DFT results

Ba2F6OTi in Cc / DFT (r2SCAN) / maximum polar LO phonon wavenumber 912 cm⁻¹
CaCoOS in P63mc / r²SCAN and HSE06 / maximum polar LO phonon wavenumber 658 cm⁻¹